Q: What does HSEsol give for cubic Pt2CuLi (Fm-3m, no. 225)?
A: The cell volume V is 203.9 Å³ and the number of atoms in the cell is 16.

Task: estimate the r2SCAN result for Ta2W6CoAl (P4/mmm).
Answer: cell volume V (Z = 1) 157.1 Å³ and volume per atom 15.71 Å³